Computed values

MgTbNi (Cmcm) | PBEsol (remark: other calculations of this phase find no net moment) | magnetic moment per formula unit: 6.13 μB
WRePt (Ama2) | r²SCAN | magnetic moment per formula unit: 0.00 μB
iron digermanide (I4/mcm) | LAK (remark: other calculations of this phase find no net moment) | magnetic moment per formula unit: 1.90 μB
TaVCo6 (Cmmm) | PBEsol (remark: another spin order may be lower) | magnetic moment per formula unit: 4.13 μB
HfCo6Ge6 (P6/mmm) | r²SCAN | magnetic moment per formula unit: 0.00 μB
holmium tin oxide (Fd-3m) | r2SCAN+rVV10 (remark: 4f moments left out) | magnetic moment per formula unit: 0.00 μB
V4SeS3Te4 (Cm) | rev-vdW-DF2 (remark: another spin order may be lower) | magnetic moment per formula unit: 2.06 μB
gadolinium orthoniobate (I41/a) | r2SCAN+rVV10 | magnetic moment per formula unit: 0.00 μB
YTaSi2 (R-3m) | r²SCAN | magnetic moment per formula unit: 0.00 μB
Y2Ir3Al (R-3m) | r²SCAN | magnetic moment per formula unit: 0.00 μB
Ag2FeSe2O6 (R-3m) | PBEsol (remark: not the ground state) | magnetic moment per formula unit: 4.04 μB
ScGa3N4 (Pm-3m) | r²SCAN | magnetic moment per formula unit: 0.00 μB